Simulation summary

FeRhIrZn (F-43m) | DFT (r2SCAN) | ratio of absorption cross-section to particle volume for a small sphere suspended in water at wavelengths of 400 to 700 nm: 9.3 μm²/μm³ | ratio of absorption cross-section to particle volume for a small sphere suspended in water at wavelengths of 700 to 1350 nm: 3.9 μm²/μm³
Sc6BiAs2Te3 (#12) | DFT (r2SCAN) | ratio of absorption cross-section to particle volume for a small sphere suspended in water at wavelengths of 400 to 700 nm: 12 μm²/μm³ | ratio of absorption cross-section to particle volume for a small sphere suspended in water at wavelengths of 700 to 1350 nm: 9.0 μm²/μm³